LiScTaS4 (P2/m)
functional: SevenNet-l3i5 (machine-learned potential)
cell volume (7 atoms): 135.9 Å³

AuAg2In2 (I4mm)
functional: PET-OMat-S (machine-learned potential)
cell volume: 207.5 Å³
number of formula units Z: 2

Ge3S4Se2 (P3m1)
functional: rVV10
cell volume (Z = 1): 193.7 Å³

Fe5O8 (Cmc21)
functional: r2SCAN
cell volume (52 atoms): 545.5 Å³

Ni2MnSe3 (P63/mmc)
functional: r²SCAN+rVV10
cell volume: 203.9 Å³
number of atoms in the cell: 12
volume per atom: 16.99 Å³

Mg4Sb2Se (P4/mmm)
functional: LDA
cell volume: 179.1 Å³
number of atoms in the cell: 7

ZrAl2Si (I-4m2)
functional: r2SCAN
cell volume (Z = 2): 131.4 Å³
volume per atom: 16.42 Å³

Ti2VPd8 (C2/m)
functional: PBEsol
cell volume: 319.2 Å³
number of formula units Z: 2